crystal  space group  system  method  result
rhombohedral MnPt3O8  #166  temperature: 300  r²SCAN  r2SCAN BTE 4ph share of heat-carrying phonon scattering at T = 300 K 3.4 %; thermal-conductivity-weighted median phonon mean free path at 300 K from r2SCAN BTE calculations 225.6 nm
Rb2Ag2ThS4  C2/m  -  r²SCAN  lowest zone-center optical phonon frequency (negative if imaginary) 52.62 cm-1; ⟨ε∞⟩ 4.895; direction-averaged n(0) 2.212
rhombohedral ordered K0.625Na0.375Br  #166  -  r²SCAN+rVV10  average net Bader charge per K atom 0.83 e; average net Bader charge per Na atom 0.88 e; average net Bader charge per Br atom -0.85 e
YCo4Sn2Ge4  I-42m  -  r²SCAN  Y-site Vzz 4.89 ×10²¹ V/m²; electric field gradient asymmetry η at the yttrium nucleus 0.00; Co-site Vzz -2.61 ×10²¹ V/m²; electric field gradient asymmetry η at the cobalt nucleus 0.46; unsigned quadrupole coupling constant (QCC) of Co 26.6 MHz; max. NQR freq. (Co) 5.57 MHz